| Formula | Space group | Method | Magnetic moment on the nickel atom [Bohr magnetons] |
|---|---|---|---|
| Ti5Fe4Ni | P4/mmm | r²SCAN | 0.35 |